Calculated properties

Task: estimate the r2SCAN result for NiBeAs (F$\bar{4}$3m, no. 216) (spin-orbit: if heavy).
Answer: phonon-limited resistivity at 300 K along the best direction in r2SCAN, with any correction for spin-orbit coupling 18.30 μΩ cm, ratio of the highest to the lowest resistivity by direction in r2SCAN, with any correction for spin-orbit coupling 1.00, phonon-limited resistivity at 77 K by Ziman's formula in r2SCAN, with any correction for spin-orbit coupling 2.78 μΩ cm, rise of the phonon-limited resistivity with temperature at 300 K in r2SCAN, with any correction for spin-orbit coupling 0.375 % per K, Drude lifetime of the electrons at 300 K in r2SCAN, with any correction for spin-orbit coupling 5.3 fs and plasma energy in r2SCAN, with any correction for spin-orbit coupling 7.09 eV